orthorhombic ordered Ta0.25Nb0.75C (space group Cmmm), dilute Mn impurity by r2SCAN -> manganese heat of solution 0.79 eV, solution energy of Mn at the solubility limit 0.91 eV, ΔV per Mn atom -1.4 Å^3